crystal, symmetry, system, theory, remark, result
TeO3, R-3c, holes, r2SCAN + spin-orbit coupling, -, maximum S²σ/τ at 300 K 22 ×10¹⁰ W/(m K² s); maximum S²σ/τ at 600 K 41 ×10¹⁰ W/(m K² s); maximum S²σ/τ at 900 K 48 ×10¹⁰ W/(m K² s)
"P63/mmc Ru(10-11) on R-3c Al2O3(11-23), fit 2", -, -, r2SCAN+rVV10 with HSE06 band edges, this method failed a lab check: a barrier's change between two metals on one substrate, electron Schottky barrier 4.40 eV; hole Schottky barrier 3.79 eV
Al4CSO3, Cmc2_1, -, LDA, -, E_form -2.17 eV atom⁻¹
HfCa2S4, Cmmm, -, r2SCAN, -, modulus of the hafnium nuclear quadrupole coupling e²Qq/h 496 MHz; frequency of the uppermost Hf NQR line 98.1 MHz
Re2La3O9, P-1, -, r2SCAN, -, wavenumber ν̃ of the most intense IR line 600 cm⁻¹; intensity of the strongest IR band 1165 km/mol; sum of IR intensities 14366 km/mol; maximum polar LO phonon wavenumber 719 cm⁻¹
amorphous BScO3 on 4H-SiC, -, -, r2SCAN with hybrid band edges, a learned potential made the glass, valence band step from BScO3 to 4H-SiC 2.80 eV
Tl4NaBr5, Immm, -, r2SCAN+rVV10, -, m_e* 0.45 m0
Y2AsSe, P4/mmm, -, "RPA on RPBE's orbitals, for r2SCAN's lowest face", -, surface energy in the random phase approximation 0.84 J m⁻²
Be3AuIr2, P4/mmm, -, r2SCAN, -, spectral extent of optical hyperbolicity 0.00 eV; avg. Im ε_inter for λ from 800 to 2500 nm 24
Au2BrI, P-42_1m, under 1 GPa, LDA, -, lowest ω_opt(Γ) (< 0 if imaginary) 14.96 cm⁻¹
Tc3RbBr10, C2/m, -, r2SCAN+rVV10, -, first-neighbor distance r(Tc–Tc) 2.39 angstrom; nearest-neighbour Tc–Br distance 2.43 angstrom; nearest-neighbour Rb–Br distance 3.32 angstrom
MAX-phase Ti2GaN(0001) on top of 4H silicon carbide (10-10), -, -, r2SCAN+rVV10, -, d_min (film–substrate) 2.08 angstrom; interface dipole potential 0.220 eV